When Cu2Ti3O8 (C2/m, No. 12) is calculated with DFT (r2SCAN), the gravimetric heat capacity at constant volume (298 K) is 0.615 J/g·K.